Simulation summary

When CaFe2O4-type In2SrO4 is calculated with r²SCAN with HSE06 band edges, the p-type Fermi-level pinning energy relative to the valence band maximum is 0.86 eV and the n-type Fermi-level limit below the conduction band edge is -0.51 eV.
We ran r²SCAN with HSE06 band edges on BeLiP in No. 129 and found that its p-type Fermi-level pinning energy relative to the valence band maximum is -0.72 eV and its n-type Fermi-level limit below the conduction band edge is 0.33 eV.
We ran r²SCAN with HSE06 band edges on hexagonal Ga2S3 and found that its p-type Fermi-level pinning energy relative to the valence band maximum is 0.28 eV and its n-type Fermi-level limit below the conduction band edge is 0.20 eV.
We ran r²SCAN+rVV10 with HSE06 band edges on ZrGeTe4 in No. 36 and found that its p-type Fermi-level pinning energy relative to the valence band maximum is -0.62 eV and its n-type Fermi-level limit below the conduction band edge is -0.31 eV.